First-principles data

Task: estimate the r²SCAN+U result for PbCdNiO4 (Imma).
Answer: hole effective mass along a 0.76 m0 and hole effective mass along the b axis 17 m0

Task: estimate the r2SCAN result for La2PtCuZn4 (Amm2).
Answer: intensity reflection coefficient at 450 nm 56 %, intensity reflection coefficient at 550 nm 59 %, intensity reflection coefficient at 633 nm 58 % and intensity reflection coefficient at 650 nm 58 %

Task: estimate the LDA result for the cesium tin oxide Cs2Sn2O3 (R-3m, No. 166) (remark: doubtful).
Answer: mean high-frequency relative permittivity 5.386 and static refractive index n(0) averaged over directions 2.321

Q: What does HSE06 with spin–orbit coupling give for n-type conduction in NbOI3 (C2, No. 5)?
A: The Seebeck coefficient S at T = 900 K and doping concentration 1e+18 cm⁻³ is -700 μV/K, the Seebeck coefficient S at T = 900 K and doping concentration 1e+19 cm⁻³ is -563 μV/K, the Seebeck coefficient S at T = 900 K and doping concentration 1e+20 cm⁻³ is -365 μV/K and the Seebeck coefficient S at T = 900 K and doping concentration 1e+21 cm⁻³ is -162 μV/K.

Q: What does r2SCAN give for the Mn-Fe-Co compound MnFeCo2 (P4/mmm, No. 123)?
A: The zz component of the Co electric-field-gradient tensor in its principal axis system is -0.10 ×10²¹ V/m², the EFG asymmetry (Co) is 0.00, the magnitude of CQ(Co) is 0.988 MHz and the highest NQR transition frequency for Co is 0.212 MHz.

Q: What does r2SCAN give for the Sr-Pd-Al-Sn compound SrPd4AlSn2 (R-3m, No. 166)?
A: The volume-normalised absorption cross-section of a small spherical particle in water over 400–700 nm is 32 μm²/μm³ and the volume-normalised absorption cross-section of a small spherical particle in water over 700–1350 nm is 4.3 μm²/μm³.

Task: estimate the N12 result for N substituting for S in LaCu3S3 (R-3) (1 in 12) (remark: doubtful: it includes the strain energy of another functional's geometry).
Answer: substitution energy 3.03 eV

Q: What does r2SCAN give for the Ca-Cu-Ga-Sn compound Ca2Cu4Ga3Sn (P-4m2, No. 115)?
A: The DOS at the Fermi level is 0.37 per eV per atom.

Task: estimate the r2SCAN result for the Mg-Ru-Sn compound MgRuSn4 (I4/mcm, No. 140).
Answer: vibrational Helmholtz free energy at 50 K 25 meV/atom, vibrational Helmholtz free energy at 100 K 21 meV/atom, vibrational Helmholtz free energy at 200 K -2 meV/atom, vibrational Helmholtz free energy at 298 K -35 meV/atom, vibrational Helmholtz free energy at 600 K -182 meV/atom and vibrational Helmholtz free energy at 1000 K -437 meV/atom

Q: What does r²SCAN+rVV10 give for a bilayer with PtTeS on top of WS2?
A: The E_bind is 16.3 meV/Å^2, the d_interlayer is 3.36 Å and the interface dipole Δ is 0.119 eV.

Task: estimate the r2SCAN result for the cerium europium cobalt silicide CeEuCo4Si4 (P4/mmm, No. 123).
Answer: magnitude of CQ(Co) 20.1 MHz and highest NQR transition frequency for Co 4.28 MHz

Q: What does HSE06 with spin–orbit coupling give for hole transport in strontium aluminum nitride Sr3Al3N5 (P-1, No. 2)?
A: The maximum S²σ/τ at 300 K is 12 ×10¹⁰ W/(m K² s), the maximum S²σ/τ at 600 K is 14 ×10¹⁰ W/(m K² s) and the maximum S²σ/τ at 900 K is 14 ×10¹⁰ W/(m K² s).

Q: What does HSE06+D3(BJ) give for a neutral tungsten vacancy (V_W) (next to 3 S and 3 Se) in TaW3S3Se5 (P3m1, No. 156) (36-atom simulation cell)?
A: The density of states within about 0.4 eV of the Fermi energy is 0.260 states/eV per atom.

Q: What does BLYP give for a (001)-oriented surface of Ti-Co compound Ti2Co (I4/mmm, No. 139) (d_slab = 9.5 Å)?
A: The electron work function is 2.97 eV.

Q: What does r²SCAN+rVV10 give for 1T-HfTe2 (P-3m1)?
A: The average linear thermal expansivity at T = 300 K is 14.4 ×10⁻⁶ K⁻¹, the average linear thermal expansion coefficient between 300 and 1000 K is 14.2 ×10⁻⁶ K⁻¹, the mean linear CTE at 300 K (full QHA) is 16.0 ×10⁻⁶ K⁻¹, the electronic component αe of the coefficient of thermal expansion is -0.4 ×10⁻⁶ K⁻¹, the mode-averaged Grüneisen parameter ⟨γ⟩ at T = 300 K is 0.80 and the rate of pressure rise with temperature at constant volume at 300 K is 1.0 MPa/K.

Q: What does HSE06 give for the (001) surface of SbAs3Se6 (P21/m) (ending in Se over AsSe, from the bulk band edges)?
A: The valence band maximum below the vacuum level is 5.17 eV.

Q: What does r2SCAN give for Sn5O2(PO4)2 (P-1, No. 2) (300 K)?
A: The κph is 0.67 W/m·K, the lattice thermal conductivity κl in the absence of isotopic disorder is 0.67 W/m·K, the κ_lat (grain size 100 nm) is 0.61 W/m·K, the lattice heat diffusivity is 0.38 mm²/s, the constant-volume heat capacity is 1.75 MJ/(m³ K) and the heat-capacity-weighted phonon–phonon linewidth in per cent of frequency is 4.5.

Q: What does r2SCAN give for Li2ZnCl4 (Fd-3m)?
A: The highest polar LO phonon frequency is 368 cm^-1.

Task: estimate the r2SCAN result for Ba2Ag5Au12 (R-3m).
Answer: real part ε1 of the complex permittivity for 633 nm light -13 and Im(ε) at 633 nm 11

Task: estimate the HSE06 result for interstitial Mg in amorphous Si2N2O (mean over sites) (remark: this method failed its lab check in oxides; a learned potential made the glass; the carrier often lies away from the defect).
Answer: (+2/+1) level relative to the valence band maximum 2.65 eV, (+2/+1) level's depth below the conduction band minimum 2.04 eV, (+1/0) level relative to the valence band maximum 2.61 eV and (+1/0) level's depth below the conduction band minimum 2.07 eV

Task: estimate the HSE06 result for the rhodium silicide Rh2Si (Pnma, No. 62).
Answer: calculated Eg 0.00 eV

Task: estimate the r²SCAN with spin–orbit coupling result for the lithium strontium manganese bromide Li2SrMnBr6 (R3, No. 146).
Answer: spin magnetisation 0.22 T

Q: What does r2SCAN give for the gold scandium oxide Au3ScO6 (P-1, No. 2)?
A: The incompressibility is 119 GPa.

Q: What does r2SCAN give for the barium calcium zinc silicide BaCa2Zn2Si2 (R-3m, No. 166)?
A: The mean atomic volume is 24.3 Å³ per atom.